| compound | space group | method | remark | result |
|---|---|---|---|---|
| ScZnGa₂ intermetallic | P4/mmm, #123 | DFT (r2SCAN) | - | mean atomic volume 16 Å^3/atom |
| uranium platinum germanide UPtGe | R3m, #160 | DFT (r2SCAN) | the magnetic order is undecided | site magnetic moment (max.) 1.91 μ_B; net magnetization 0.35 T; magnitude of the spin polarisation P at the Fermi energy 94 %; E(lowest non-FM order) − E(FM) 4 meV per magnetic atom |